Computed values

formula	space group	theory	remark	net moment [μB/formula unit]
ScErO₃	R3̄, rhombohedral	DFT (r2SCAN)	4f moments left out	0.00